monoclinic H6MnO6Sr2 (P2_1/c) was studied in r²SCAN+U, where its F_vib(50 K) equals 153 meV per atom, its F_vib(100 K) equals 151 meV per atom, its F_vib(200 K) equals 143 meV per atom, its F_vib(298 K) equals 128 meV per atom, its F_vib(600 K) equals 51 meV per atom and its F_vib(1000 K) equals -97 meV per atom.

Within r²SCAN, Na3PaF8 (I4/mmm) is found to have a static εr of 6.1.

Within r²SCAN, orthorhombic GaO4Ta (Pnc2) is found to have a wavenumber of the most intense infrared band of 268 cm⁻¹, an integrated intensity of the strongest infrared absorption band of 984 km/mol, a total intensity of the IR-active modes of 6955 km/mol and a highest infrared-active longitudinal optical mode frequency of 827 cm⁻¹.

Within r²SCAN, spinel MnO4V2 is found to have a volumetric mass density of 4.83 g/cm3, an E_compound − E_competing phases of -36 meV per atom and a cohesive energy Ec of 5.90 eV per atom. Experimentally, MnO4V2 (Fd-3m) has a density of 4.7 g/cm³ (cubic spinel, pycnometry).

monoclinic Fe2O12P3V (C2/c) was studied in r²SCAN+U, where its one-dimensional r.m.s. amplitude of vibration of iron atoms at 298 K equals 0.073 Å, its one-dimensional r.m.s. amplitude of vibration of vanadium atoms at 298 K equals 0.069 Å, its one-dimensional r.m.s. amplitude of vibration of phosphorus atoms at 298 K equals 0.069 Å and its one-dimensional r.m.s. amplitude of vibration of oxygen atoms at 298 K equals 0.102 Å.

monoclinic Br2NbSe2 (C2/m) was studied in r²SCAN+rVV10, where its Se–Se nearest-neighbor distance equals 2.28 Å, its nearest-neighbour Nb–Se distance equals 2.61 Å and its nearest-neighbour Nb–Br distance equals 2.76 Å.

tetragonal In4NP2Sb (P-4m2) was studied in HSE03, where its elastic Debye temperature θD equals 273.5 K.

Within r²SCAN+rVV10, the 121Sb Mössbauer spectrum of cubic Sb4U3 (I-43d) is found to have a Sb isomer shift δ (vs. InSb) of 0.56 mm/s, a nuclear quadrupole coupling constant of antimony of -2.47 mm/s, a Vzz(Sb) of 5.64 ×10²¹ V/m² and an asymmetry parameter η of the Sb EFG tensor of 0.23.

amorphous Se0.52Ge0.23In0.18Te0.07 was studied in r²SCAN+rVV10 (remark: a learned potential made the glass), where its gravimetric density equals 5.120 g/cm3, its modulus of elasticity equals 28.544 GPa, its average coordination number equals 3.223, its avg. bond length equals 2.595 Å and its energy of formation from the elements equals -0.327 eV per atom.

rhombohedral Cl3LiSn (R3c) was studied in r²SCAN+rVV10, where its Sn 5s electron count per atom (filled states) equals 1.9, its occupied Sn 5s band center relative to the valence band maximum equals -4.00 eV, its Sn 5p electron count per atom (filled states) equals 1.4, its Cl 3p electron count per atom (filled states) equals 5.5 and its occupied Cl 3p band center relative to the valence band maximum equals -2.03 eV.

orthorhombic NbSnTi6 (Amm2) was studied in r²SCAN, where its largest spin magnetic moment in an atom-centered sphere equals 0.84 μ_B.

Hole transport in orthorhombic P2Si (Pbam) was studied in HSE06 + SOC, where its thermoelectric power (TEP) at 900 K with doping of 1e+18 per cubic centimetre equals 692 uV/K, its thermoelectric power (TEP) at 900 K with doping of 1e+19 per cubic centimetre equals 494 uV/K, its thermoelectric power (TEP) at 900 K with doping of 1e+20 per cubic centimetre equals 298 uV/K and its thermoelectric power (TEP) at 900 K with doping of 1e+21 per cubic centimetre equals 121 uV/K.

a tetragonal InMg2Zn(100) slab (P4/mmm) (top layer ZnIn, then 2 Mg) was studied in r²SCAN, where its work function φ equals 4.11 eV.

Mg2BeHgTe4 (P-42m) was studied in r²SCAN, where its reciprocal of the direction-averaged inverse hole effective mass equals 0.310 m_e, its maximum zone-centre phonon frequency ω_max of the modelled cell equals 397.0 cm⁻¹ and its excess enthalpy over a mechanical mixture of P-43m Be3HgTe4 and P-43m Mg3HgTe4 equals 13.76 meV per atom.

Te vacancy in Ga2TeSe2 (I41md) was studied in r²SCAN+rVV10 with HSE06 band edges (remark: further charges may be stable), where its 300 K emission peak width (FWHM) for capture of a VBM hole by the -1 charge state equals 0.37 eV.

Within r²SCAN+rVV10 with HSE06 band edges, Zr3GeO8 (001) deposited on monoclinic BiVO4 (010) is found to have a valence-band edge of Zr3GeO8 above that of BiVO4 of -0.91 eV and a conduction-band edge of Zr3GeO8 above that of BiVO4 of 1.67 eV.

Electrons in K2Sn(NH2)6 (R-3) was studied in HSE06 + SOC, where its thermoelectric power (TEP) at 900 K with doping of 1e+18 per cubic centimetre equals -536 uV/K, its thermoelectric power (TEP) at 900 K with doping of 1e+19 per cubic centimetre equals -339 uV/K and its thermoelectric power (TEP) at 900 K with doping of 1e+20 per cubic centimetre equals -157 uV/K.

Within PBEsol, orthorhombic Ge2MoSi2Ti (Amm2) (-1% uniaxial deformation along [001]) is found to have a frequency of the lowest Γ-point optical mode (negative values denote imaginary frequencies) of 134.9 cm⁻¹.

Within r²SCAN, orthorhombic MnO2Se2Y2 (Cmc2_1) is found to have an energy above hull (E_hull) of 58 meV per atom, a cohesive energy Ec of 5.83 eV per atom and a volumetric mass density of 5.44 g/cm3.

tetragonal Ge2Si (I-4m2) (sheared by +4.5% between the [001] and [110] axes) was studied in Tersoff (force field), where its strain energy Es equals 9.385 meV per atom and its shear stress equals 3.072 GPa.

orthorhombic Ge2InTe3 (Immm) was studied in r²SCAN+rVV10, where its second-order elastic constant C44 equals 11.6 GPa, its second-order elastic constant C55 equals 55.8 GPa and its second-order elastic constant C66 equals 20.2 GPa.

Within HSE06, Pb2SbCl (R-3m) is found to have a total magnetic moment per atom of 0.00 μB per atom.

Within HSE03, LaNiCuGa (R3m) (+3% uniaxial strain along [1-100], other dimensions held) is found to have a calculated electronic band gap of 0.00 eV.

tetragonal Nb4Si4TaTi (P4/m) was studied in HSE06, where its electronic density of states near the Fermi level (within about 0.4 eV) equals 0.383 states/eV per atom.

CaAu2Ge2 (I4/mmm) was studied in r²SCAN, where its imaginary part of the interband dielectric function at 0.5 eV equals 48, its imaginary part of the interband dielectric function at 0.75 eV equals 32, its imaginary part of the interband dielectric function at 1 eV equals 21, its imaginary part of the interband dielectric function at 1.25 eV equals 14, its imaginary part of the interband dielectric function at 1.5 eV equals 10 and its imaginary part of the interband dielectric function at 2 eV equals 5.5.

Within r²SCAN, TaNiRuIr (Pmmm) is found to have a second-order elastic constant C11 of 426 GPa, a second-order elastic constant C12 of 238 GPa, a second-order elastic constant C13 of 243 GPa, a second-order elastic constant C22 of 447 GPa, a second-order elastic constant C23 of 180 GPa and a second-order elastic constant C33 of 470 GPa.

monoclinic Cl6KLiZn2 (C2/c) was studied in r²SCAN+rVV10, where its energy above hull (E_hull) equals 45 meV per atom, its cohesive energy Ec equals 3.09 eV per atom and its volumetric mass density equals 2.50 g/cm3.

rhombohedral BiKO8S2 (R32) was studied in HSE06, where its calculated smallest direct band-gap energy Eg,dir equals 5.92 eV, its calculated band gap with SOC equals 4.56 eV and its calculated spin-orbit-corrected direct band-gap energy equals 4.67 eV.

Within r²SCAN+U, orthorhombic O3V2 (Iba2) is found to have a nearest-neighbour V–O distance of 1.96 Å.

Neutral Va_O (2-fold site) in rhombohedral Cr2K2O8Sr (R-3m) (52-atom simulation cell) was studied in r²SCAN (remark: doubtful: the cell's symmetry or starting geometry may have kept it from a lower structure), where its average outward breathing displacement of the defect's nearest neighbours equals 0.003 Å and its maximum host-atom displacement equals 0.396 Å.

tetragonal CrO6V2 (P4_2/mnm) was studied in HSE06, where its size of the largest magnetic moment inside any chromium atomic sphere equals 2.36 μ_B, its size of the largest magnetic moment inside any vanadium atomic sphere equals 0.60 μ_B and its size of the largest magnetic moment inside any oxygen atomic sphere equals 0.12 μ_B.

rhombohedral C4Hf3Ta (R-3m) was studied in r²SCAN, where its DOS at EF with SOC equals 0.21 per eV per atom and its cohesion energy calculated with SO coupling equals 8.01 eV per atom.